Calculations on NpHO [R-3m] with r²SCAN yield a total spin moment of 0.00 μB per formula unit.

With r²SCAN, we obtain for Hg₇Cd₁₆OsSe₁₆S₈ [P1, #1] a total magnetic moment of 0.00 μB per formula unit.

With r²SCAN, we obtain for NbVPd₄ [Pmmm, #47] a magnetic moment per formula unit of 0.00 μB.

With r²SCAN, we obtain for Ti3Nb2C3N2 [R3m] a total spin moment of 0.00 μB per formula unit.

Calculations on Mg₂MnGa₂V₃O₂(PO₄)₄(OH)F [Pm, #6] with r2SCAN+U yield a net magnetic moment of 0.00 μB per formula unit.

With r²SCAN, we obtain for MgNi₄Ga₃ [Im3̄m, #229] a net magnetic moment of 0.00 μB per formula unit.

With r²SCAN, we obtain for La3CuGe2 [Pnma] a total magnetic moment per formula unit of 1.88 μB.

With r²SCAN, we obtain for CsSr₂LaNi₈P₈ [P4mm, #99] a total spin moment of 0.00 μB/formula unit.

Calculations on U₂I₆Br [P1, #1] with r2SCAN+U yield a magnetic moment per formula unit of 5.00 μB.

With r2SCAN+U, we obtain for fayalite (iron orthosilicate) a magnetic moment of 0.00 μB per formula unit.

With r2SCAN+U, we obtain for SrCaTiNbO6 [F-43m] a total magnetic moment of 0.27 μB/formula unit.

Calculations on LuFeNO [P4/mmm, #123] with GGA-PBEsol (remark: another spin order may be lower) yield a total magnetic moment of 3.77 μB per formula unit.

With r²SCAN, we obtain for DyAlO₃ (dysprosium aluminate) [R3̄c, #167] (remark: other calculations of this phase find no net moment) a total spin moment of 5.0 μB per formula unit.

Calculations on Li₃Co₃RuO₈ [R3̄m, #166] with r²SCAN (remark: another spin order may be lower) yield a net magnetic moment of 2.00 μB per formula unit.

With r²SCAN, we obtain for La₃Si₃Sb [Cmcm, #63] a magnetic moment of 0.00 μB/formula unit.

Calculations on CoNi₄Ga₆ [P4/mmm, #123] with r²SCAN yield a net moment of 0.00 μB/formula unit.